Compound, Space group, System, Method, Result, expt.
PbLuCuTe3, Cmcm, -, r2SCAN+rVV10, net magnetic moment 0.00 μB/atom, -
monoclinic PtI3Cl, No. 9, -, r2SCAN+rVV10, volume 33.3 Å³/atom, -
orthorhombic lithium thioindate, No. 26, -, PET-OMAD, rise of pressure for each kelvin at fixed volume and 300 K by a learned potential 1.03 MPa/K, -
trigonal MoWGe, No. 156, -, DFT-LDA, volume 15.1 Å³/atom, -
tetragonal Ta3YC4, No. 123, -, r2SCAN meta-GGA, bulk modulus 274 GPa, -
hexagonal SnRbSb, No. 186, -, r2SCAN meta-GGA, theoretical band gap 0.47 eV, -
NaMn2F6, P1, -, r2SCAN+U, density 3.40 g/cm³; states at Fermi level 0.12 per eV per atom, -
hexagonal NbBS, No. 187, -, r2SCAN+rVV10, density 5.08 g/cm³; cohesive energy 6.45 eV/atom; states at Fermi level 0.10 per eV per atom, -
half-Heusler HfRhAs, F-43m, -, r2SCAN meta-GGA, density 10.72 g/cm³; cohesive energy 5.96 eV/atom, -
CuH, Fm-3m, -, r2SCAN meta-GGA, formation energy 0.25 eV/atom, CuH (P63mc): formation enthalpy = 5.1 kcal/mol (298 K)
ScI3, R-3, -, HSE06 hybrid DFT, theoretical least direct gap 3.29 eV, -
tetragonal Au2SrSi2, No. 129, -, PBEsol with the coupling to phonons, Sommerfeld coefficient γ 6.45 mJ/(mol K²), -
tetragonal Zn3MgSe4, No. 121, -, HSE06 hybrid DFT, net magnetic moment 0.00 μB/atom, -
SnP2S6, R3, "sheet, 1 layer", PET-OMat-S+D3(BJ) (machine-learned potential), cleavage energy 0.28 J/m2, -
rhombohedral La3CaP2Se2, No. 166, -, PBEsol with the coupling to phonons, Sommerfeld coefficient γ 3.97 mJ/(mol K²), -
orthorhombic CrPSe2S, No. 43, -, GGA-PBE, largest atomic moment 2.73 μB; magnetisation 0.31 T; lead of parallel spins over the best other order 27 meV per magnetic atom, -